Simulation summary

## Ta4Pt5Ge5 [I-4, no. 82]
DFT (r2SCAN) results
field gradient Vzz (Ta): 3.23 ×10²¹ V/m²
field gradient's asymmetry (Ta): 0.67
quadrupole coupling size (Ta): 248 MHz
highest NQR line (Ta): 50.6 MHz

## Sn2SeS3 [Pm]
HSE06+SOC results
undoped Seebeck coefficient (900 K): -456 μV/K

## BaCa3Te4 [P63/mmc]
hybrid DFT (HSE06) results
electronic permittivity: 5.72
refractive index: 2.39
birefringence: 0.063
reflectance below the gap: 0.168
electronic polarisability: 40.2 Å³ per formula unit

## Tl3PbCl5 [P41, no. 76]
r²SCAN+rVV10 results
elastic constant (C16): 1.4 GPa

## NbRh2Au [Pmmn]
DFT (r2SCAN) results
resistivity times mean free path along worst axis: 20.9 ×10⁻¹⁶ Ω m²

## BaBr2F8 [I-4]
DFT (r2SCAN) results
mean on site force constant (Ba): 81 N/m
mean on site force constant (Br): 362 N/m
mean on site force constant (F): 94 N/m

## rhombohedral CoZrF6
r²SCAN+U results
rms displacement at 298 K (Co, c): 0.092 Å
rms displacement at 298 K (Co, perpendicular to c): 0.093 Å
rms displacement at 298 K (Zr, c): 0.086 Å
rms displacement at 298 K (Zr, perpendicular to c): 0.091 Å
rms displacement at 298 K (F, c): 0.140 Å
rms displacement at 298 K (F, perpendicular to c): 0.136 Å

## Sr3Fe2TeO9 [P-3m1, no. 164]
hybrid DFT (HSE06) results
calculated least direct gap: 4.12 eV

## Cu3TaTe2Se2 [Cmm2]
ensemble Monte Carlo (on r²SCAN's valleys corrected by HSE06) results
fall of the electrons' velocity between the field of its maximum and twice that field: 8 %
maximum drift velocity of electrons: 0.26 10⁷ cm/s
field at which electrons reach 90% of their maximum velocity: 27 kV/cm
electron mobility along the field by Monte Carlo: 160 cm²/(V s)
mean energy of electrons at 100 kV/cm: 0.160 eV
mean velocity of electrons over their first 50 nm at 100 kV/cm: 0.29 10⁷ cm/s

## Zr(O2)(SO4) [Pnma, no. 62]
r²SCAN shifted to the HSE06 gap results
refractive index at long wavelengths: 1.70
electronic permittivity: 2.89
refractive index at 589 nm: 1.72
birefringence at long wavelengths: 0.016
birefringence at 589 nm: 0.020
Abbe number: 48

## RaLaEuZnO5 [Fmmm]
hybrid DFT (HSE06) results
calculated band gap: 2.31 eV

## Sc4Sb3Se [Pm-3m]
DFT (LDA) results
volume: 22.5 Å³/atom

## RbKSrCl4 [I4mm]
r²SCAN+rVV10 results
distance to the next valence band: 0.00 eV

## C7H10Cl2F6N3O4P3 [P21, no. 4]
r²SCAN+rVV10 results
mean Bader basin volume (F): 14.9 Å³

## CH6F6N3As [R-3m]
DFT (PBEsol) results
calculated smallest direct gap: 3.358 eV

## SrPdH6 [R-3m, no. 166]
DFT (PBEsol) results
calculated band gap: 1.56 eV